self-consistent phonons (a learned potential corrected by PBEsol, on DFT's structure as the potential relaxed it when warm) run on cubic BiK₃, temperature: 300 finished: vibrational free energy at 300 K by SCPH in a potential corrected to PBEsol = -88.3 meV per atom, vibrational entropy at 300 K by SCPH in a potential corrected to PBEsol = 212.8 J/(mol K), temperature from which it is stable by SCPH in a potential corrected to PBEsol = 90 K; vs observed: BiK3 (P63/mmc): standard entropy = 198 J/(mol K) (298 K)
self-consistent phonons (a learned potential corrected by PBEsol, on DFT's structure as the potential relaxed it when warm) run on Tl2CdSnTe4 in I-42m, temperature: 300 finished: vibrational free energy at 300 K by SCPH in a potential corrected to PBEsol = -89.6 meV per atom, vibrational entropy at 300 K by SCPH in a potential corrected to PBEsol = 431.2 J/(mol K), temperature from which it is stable by SCPH in a potential corrected to PBEsol = 0.0 K
self-consistent phonons (a learned potential corrected by PBEsol, on DFT's structure as the potential relaxed it when warm) run on O₂SSeTh₂ in P4mm, temperature: 300 finished: vibrational free energy at 300 K by SCPH in a potential corrected to PBEsol = -1.1 meV per atom, vibrational entropy at 300 K by SCPH in a potential corrected to PBEsol = 169.8 J/(mol K), temperature from which it is stable by SCPH in a potential corrected to PBEsol = 0.0 K
self-consistent phonons (a learned potential corrected by PBEsol, on DFT's structure as the potential relaxed it when warm) run on LiBiTe2 in R-3m, temperature: 300 finished: vibrational free energy at 300 K by SCPH in a potential corrected to PBEsol = -62.0 meV per atom, vibrational entropy at 300 K by SCPH in a potential corrected to PBEsol = 182.0 J/(mol K), temperature from which it is stable by SCPH in a potential corrected to PBEsol = 0.0 K